* Fr2MnS2 (Ibam): r²SCAN+rVV10 electron effective mass along a 0.28 m_0, effective mass of electrons along the crystallographic b axis 0.30 m_0, me* along c 0.33 m_0
* Pu2SeS2 (Immm): hybrid DFT (HSE06) calculated direct band gap 1.98 eV